A15 Mo₃Ge
functional: PET-OMAD-S (machine-learned potential)
conventional cell volume: 118.0 Å³
number of formula units Z: 2

LiRhSnO₄ in Imma
functional: HSE06
cell volume V: 324.5 Å³
number of atoms in the cell: 28

HgCdO₂ in C2/m
functional: r2SCAN
conventional cell volume: 129.0 Å³
number of formula units Z: 2

PdAuPb4 in I422
functional: r2SCAN
unit cell volume: 299.8 Å³
number of atoms in the cell: 12
volume per atom: 24.98 Å³

Ca₂In₆Cd in P3̄m1
functional: HSE06
unit-cell volume (9 atoms): 242.6 Å³
volume per atom: 26.95 Å³

Rb₂NaScF₆ in Fm3̄m
functional: revPBE
cell volume (Z = 4): 701.3 Å³

Y₂HfAs₃ in P3̄m1
functional: r2SCAN
cell volume V (Z = 1): 136.3 Å³
volume per atom: 22.72 Å³

AlP in P6₃/mmc
functional: SG4
unit cell volume: 76.72 Å³
number of formula units Z: 2

CdCr₂S₄ thiospinel
functional: SCAN
unit cell volume (Z = 8): 1082 Å³

Y₂RhAl₄Ge₂ in I4/mmm
functional: r²SCAN+rVV10
unit cell volume: 340.8 Å³
number of formula units Z: 2

CTe₂ in Ibam
functional: r²SCAN+D3(BJ)
cell volume V (12 atoms): 413.0 Å³

Tm₂S₃ in Pnma
functional: r2SCAN
unit cell volume: 412.0 Å³
number of atoms in the cell: 20

Hf₂Ti₂SSe₇ in P3m1
functional: optB86b-vdW
unit-cell volume (12 atoms): 273.6 Å³

RbTlI₂O₆ in Pm
functional: PBEsol
volume of the conventional unit cell (10 atoms): 178.0 Å³
volume per atom: 17.80 Å³

Eu₂GaAl₃ in R3̄m
functional: MACE-MPA-0 (machine-learned potential)
unit-cell volume (hexagonal axes, 18 atoms): 391.6 Å³

Hf₂CSn MAX phase in P6₃/mmc
functional: LDA
unit-cell volume: 132.7 Å³
number of formula units Z: 2